Computed values

r²SCAN predicts that Al2MnSi(1 1 1) (space group P42/mnm) (remark: on (111), next to Mn) has an Ea(CH4(g) dissociative adsorption, r2SCAN) of 0.452 eV, an activation barrier Ea for CH4(ads) dissociation calculated with the r2SCAN functional of 0.64 eV and a r2SCAN saddle-point energy for CH4 dissociation of 0.45 eV.